Simulation summary

crystal, symmetry, method, colour CIELAB (L*), colour CIELAB (a*), colour CIELAB (b*), colour CIELAB (C*)
calcium iridium phosphide CaIrP, "Pmc2_1, no. 26", r²SCAN, 69, 1, -8, 8
intermetallic MnNi2, "Cmcm, no. 63", r²SCAN, 80, 1, 2, 2
scandium cobalt silicide Sc2Co3Si, "R-3m, no. 166", r²SCAN, 79, 2, 4, 5
yttrium iridium aluminum germanide Y3IrAl3Ge2, "P-62m, no. 189", r²SCAN, 75, 1, -2, 2